DFT results

[r2SCAN+rVV10, for the best-conducting or the mean polarisation] MoAlSi in I4mm (remark: above a zero of ε1 at 0.49 eV that is too damped to count): ħω_p of the lowest plasmon (most conductive polarisation or polarisation average) = 20.42 eV
[DFT-PBEsol] Mn3Sn in Pm-3m (remark: not the ground state): average DOS within approximately ±0.2 eV of the Fermi level = 1.401 states/eV per atom, mean magnitude of the group velocity on the Fermi surface = 1.720 10⁵ m/s, electron spin polarization in an energy window around EF = -2.31 %, arithmetic mean of the Voigt and Reuss shear moduli = 40.55 GPa, aggregate Young's modulus Y (VRH) = 109.6 GPa, elastic tensor component C11 = 126.6 GPa
[BEEF-vdW] MnIr2 in Cmmm, +1.2% axial strain in the [010] direction: mean atomic volume = 14.1 Å3/atom
[DFT-r2SCAN] CaRh3Te6 in P-31m, neutral Ca vacancy, Ca-rich: ΔEf = 3.50 eV
[PBEsol+SOC] Cr4Zn2CO in P-3m1 (remark: not the ground state; doubtful): average DOS within approximately ±0.2 eV of the Fermi level = 1.045 states/eV per atom
[DFT-r2SCAN] dolomite-type SrSn(BO3)2 in R-3: rms atomic displacement of strontium per Cartesian direction at 0 K = 0.041 Å, rms atomic displacement of tin per Cartesian direction at 0 K = 0.031 Å, rms atomic displacement of boron per Cartesian direction at 0 K = 0.052 Å, rms atomic displacement of oxygen per Cartesian direction at 0 K = 0.057 Å
[DFT-r2SCAN] Cr4AuGaC2 in P-6m2: calculated energy band gap = 0.00 eV
[r2SCAN+rVV10] CuInI4 in I-4: hole effective mass in the ab plane = 1.9 m₀, mh* along c = 1.8 m₀
[DFT-r2SCAN] Zn4Te3S in Pmn21: electronic dielectric constant = 7.20, lowest Γ-point optical vibrational wavenumber = 46 cm-1, highest Γ-point phonon frequency including LO–TO splitting = 307 cm-1
[rVV10] TiP2O6F2 in P-3 (remark: doubtful): CBM effective mass = 2.42 m₀
[DFT-r2SCAN] Ni3Pt4Cu in P4/mmm (remark: doubtful): K0 = 228 GPa
[HSEsol] RbAgCu2Cl4 in I222 (remark: without LO-TO splitting): highest-frequency Γ mode without LO–TO splitting = 388 cm-1
[DFT-r2SCAN] Be3Al2Si6O18 beryl: mean Bader charge on beryllium atoms = 1.77 e, mean Bader charge on aluminum atoms = 2.61 e, mean Bader charge on silicon atoms = 3.36 e, mean Bader charge on oxygen atoms = -1.71 e
[DFT-r2SCAN] D022 HfGa3: Fermi-level DOS including spin-orbit effects = 0.24 per eV per atom
[r2SCAN+rVV10] KAu2SbS4 in I222: absolute value of the nuclear quadrupole coupling constant of antimony = 17.0 MHz, position of the highest-frequency peak in the antimony NQR spectrum = 4.64 MHz, Vzz at the S nucleus = 16.9 ×10²¹ V/m², EFG asymmetry (S) = 0.92, absolute value of the nuclear quadrupole coupling constant of sulfur = 28.3 MHz, position of the highest-frequency peak in the sulfur NQR spectrum = 16.0 MHz
[mTASK] TlSe-type KInS2, mercury on the indium site, 1 out of 8: calculated largest gap near EF = 3.591 eV, calculated highest occupied to lowest unoccupied eigenvalue gap = 0.000 eV
[DFT-r2SCAN] PaRu2Au in P4/mmm: Pa local moment = -0.09 Bohr magnetons, Ru local moment = 0.30 Bohr magnetons, Au local moment = 0.04 Bohr magnetons
[BEEF-vdW] Hf2MnCo3 in R-3m: average DOS within approximately ±0.4 eV of the Fermi level = 1.085 states/eV per atom, electron spin polarization in an energy window around EF = -2.48 %, highest spin magnetic moment among all atomic sites = 2.079 Bohr magnetons
[DFT-r2SCAN] Heusler CuAuZn2: plasma frequency ωp = 9.37 eV, √⟨v_F²⟩ = 14.3 ×10⁵ m/s, ρ0 × λ = 8.05 ×10⁻¹⁶ Ω m²
[DFT-r2SCAN] Th2NiB10 in Pbam (remark: metallic, and in good metals electrons carry most of the heat): Pugh ratio (K/G) = 1.30, longitudinal sound velocity vL = 7.39 km/s, sound velocity vT (shear mode) = 4.55 km/s, average sound velocity = 5.02 km/s, Debye temperature θD = 691 K, amorphous limit of the lattice thermal conductivity = 2.0 W/(m K)
[r2SCAN+rVV10] Ca2MgBr6 in C2/m: CBM effective mass = 0.42 m₀
[r2SCAN+U] Ti3NbV2(PO4)6 in R3: effective mass of electrons along the crystallographic c axis = 30 m₀
[DFT-r2SCAN] Sr6Bi2O11 in P1: DOS effective mass md* of the conduction band = 0.62 m₀, effective density of states in the conduction band at room temperature = 1.2e+19 per cm³, gap to the next-higher conduction band = 0.08 eV, hole effective mass mh* = 4.8 m₀, m*_DOS,h = 5.3 m₀, valence-band effective DOS at room temperature = 3.1e+20 per cm³
[r2SCAN with spin–orbit coupling] CoNiPd2 in P4/mmm: spin magnetisation = 0.80 T